Computed values

compound  space group  system  functional  remark  result
hexagonal Y8CoGa3  #186  -  r2SCAN  -  volume 25.4 Å³ per atom
orthorhombic Mg2PdO4  #65  (0 1 0) face, half a plane of PdO2 termination above O  r2SCAN  -  surface energy 1.28 J/m²
monoclinic cobalt ultraphosphate  #14  -  HSE06  -  sizes of the largest moments within atomic spheres (Co) 2.66 μB
cubic VCu  #221  -  rSCAN  -  volume 12.6 Å³ per atom
Rb3PbCe2S6  C2/m  -  r2SCAN+rVV10  -  log moment slope with log volume 0.31; hydrostatic bulk modulus 42.4 GPa
C10H14Cl4CoN4  C2/c  -  r2SCAN+rVV10  -  energy above hull 164 meV/atom; cohesive energy 4.53 eV/atom; density 1.74 g/cm³
PbB4O7  Pmn21  Bi on Pb's site  r2SCAN with HSE06 band edges  further charges may be stable  zero phonon line (hole capture at charge 0) 4.28 eV; relaxation energy (hole capture at charge 0) 1.08 eV; mean phonon energy (hole capture at charge 0) 78 meV; lower bound on the Huang Rhys factor (hole capture at charge 0) 13.8; classical barrier to nonradiative capture (hole capture at charge 0) 2.36 eV; emission peak if radiative (hole capture at charge 0) 3.20 eV
orthorhombic Y4PdPt3  #25  -  r2SCAN  -  absorption of a small sphere in water (400 to 700 nm) 18 μm²/μm³; absorption of a small sphere in water (700 to 1350 nm) 7.7 μm²/μm³
trigonal Tl3SrCd2F9  #164  -  r2SCAN  -  nearest neighbours (Cd–F) 2.17 Å; nearest neighbours (Sr–F) 2.37 Å; nearest neighbours (Tl–F) 2.83 Å
rhombohedral La2Sc2Mg15  #166  -  r2SCAN  -  field gradient Vzz (La) 0.35 ×10²¹ V/m²; field gradient's asymmetry (La) 0.00; quadrupole coupling size (La) 1.76 MHz; highest NQR line (La) 0.377 MHz; field gradient Vzz (Sc) 0.27 ×10²¹ V/m²; field gradient's asymmetry (Sc) 0.00
orthorhombic La2InGa3Al4  #38  +0.8% strain applied along the [001] axis  SevenNet-l3i5 (machine-learned potential)  without LO-TO splitting  highest zone-center phonon frequency 269 cm⁻¹
K3BeH5  I4/mcm  -  r2SCAN shifted to the HSE06 gap  -  refractive index at 589 nm (across c) 1.64; refractive index at 589 nm (along c) 1.65
Sr(001) on Al-terminated Nb2AlC(0001) (211 MAX structure)  -  -  r2SCAN+rVV10  -  work of separation 1.44 J/m²; work of adhesion (at most twice the metal's surface energy) 0.84 J/m²; contact angle 0 degrees; spacing 2.61 Å
tetragonal CaIr2Al2  #129  -  r2SCAN  -  field gradient Vzz (Ca) 0.07 ×10²¹ V/m²; field gradient's asymmetry (Ca) 0.00; quadrupole coupling size (Ca) 0.070 MHz; highest NQR line (Ca) 0.015 MHz
trigonal CuCd2Se2I  #156  temperature: 300  Boltzmann equation in PET-MAD, on a structure that the potential relaxed and DFT didn't  -  mean lattice thermal conductivity at 300 K by the Boltzmann equation in a learned potential 2.30 W/(m K); lattice thermal conductivity in its best direction at 300 K by the Boltzmann equation in a learned potential 2.49 W/(m K); lattice thermal conductivity in its worst direction at 300 K by the Boltzmann equation in a learned potential 1.93 W/(m K); ratio of the best direction's lattice thermal conductivity to the worst's at 300 K by the Boltzmann equation in a learned potential 1.29; mean lattice thermal conductivity with one isotope of each element at 300 K by the Boltzmann equation in a learned potential 2.32 W/(m K); mean width of the phonons, as a share of their frequency, at 300 K by the Boltzmann equation in a learned potential 6.14 %
rhombohedral RbYO2  #166  Y self-interstitial (Y(i)), at the chemical potential limit most favorable to the defect  r2SCAN with HSE06 band edges  further charges may be stable  formation energy with Fermi level in mid gap 4.61 eV
trigonal NbTeSe  #164  -  r2SCAN+D3(BJ)  -  density of states within about 0.4 eV of the Fermi level 0.573 states/eV per atom; shear modulus (Hill average) 25.16 GPa; Young's modulus (Hill average) 62.01 GPa; elastic constant C11 116.9 GPa; elastic constant C12 26.41 GPa; elastic constant C13 16.25 GPa
monoclinic Cu2ZrTe3  #12  Sb replacing Te (Sb(Te)), 4i site, fractional coordinates 0.25, 0, 0.22, growth regime where this defect forms most readily  r2SCAN+rVV10 with HSE06 band edges  -  formation energy with Fermi level in mid gap 0.52 eV
ScCr2B6  P6/mmm  -  HSE06  -  net magnetic moment 0.47 μB per atom
tetragonal PdBi2  -  -  r2SCAN+rVV10  -  states at Fermi level with spin-orbit coupling 0.48 per eV per atom
monoclinic ScZrAu2  #6  -  r2SCAN  -  absorption of a small sphere in water (400 to 700 nm) 19 μm²/μm³; absorption of a small sphere in water (700 to 1350 nm) 5.3 μm²/μm³
monoclinic Cu2CdSiTe2S2  #5  -  Boltzmann equation in r2SCAN  -  share of the lattice thermal conductivity that is tunnelling between modes at 300 K by the Boltzmann equation in r2SCAN 1.91 %; ratio of the lattice thermal conductivity in r2SCAN at 300 K in the best direction to that in the worst 1.12; lattice thermal conductivity in r2SCAN at 300 K in the worst direction 3.48 W/(m K); mean width of the phonons, as a share of their frequency, in r2SCAN at 300 K 2.7 %; mean lattice thermal conductivity at 300 K by the Boltzmann equation in r2SCAN 3.75 W/(m K)
cubic La12Co6Ge  #204  -  r2SCAN + spin-orbit coupling  -  orbital moments (spins along b, Co) 0.038 μB; orbital moments (spins along a, La) -0.003 μB; orbital moments (spins along a, Co) 0.042 μB
non-crystalline silicon boron oxynitride (B/(Si+B) = 0.12, N/(N+O) = 0.51)  -  -  r2SCAN+rVV10  a learned potential made the glass  density 2.649 g/cm³; Young's modulus 151.166 GPa; mean coordination of the cations 3.871; mean bond length 1.667 Å; formation energy -1.846 eV/atom
LiCaAlF6  P-31c  -  r2SCAN  -  electron mass (in the ab plane) 0.60 m_e; electron mass (along c) 0.59 m_e
monoclinic AgMg2InS4  #8  -  r2SCAN shifted to the HSE06 gap  -  refractive index at 589 nm (along b) 2.28; refractive index at 589 nm (nearly perpendicular to the bc plane) 2.36; refractive index at 589 nm (at 4° from c) 2.42
tetragonal RbMgH2F  #123  -  r2SCAN  -  energy above hull 25 meV/atom; cohesive energy 2.98 eV/atom; density 3.19 g/cm³
orthorhombic KBaI2Br  #63  -  r2SCAN+rVV10  -  electron mass (along a) 0.42 m_e; electron mass (along b) 0.85 m_e; electron mass (along c) 1.7 m_e
monoclinic CdSiAsP  #9  for T = 300 K  r2SCAN  -  lattice thermal conductivity within one 100 nm grain (a) 3.4 W/(m K); lattice thermal conductivity within one 100 nm grain (b) 2.9 W/(m K); lattice thermal conductivity within one 100 nm grain (c) 3.4 W/(m K)
tetragonal MgNi7As2  #139  -  r2SCAN  -  interband ε2 (0.5 eV) 56; interband ε2 (0.75 eV) 52; interband ε2 (1 eV) 48; interband ε2 (1.25 eV) 39; interband ε2 (1.5 eV) 28; interband ε2 (2 eV) 19
trigonal strontium disilicide  #164  -  r2SCAN  -  net magnetic moment 0.00 μB per atom
trigonal Ni2In3(0001)/trigonal Si3N4(10-10)  -  -  r2SCAN+rVV10  this method failed a lab check: work of separation  work of separation 1.85 J/m²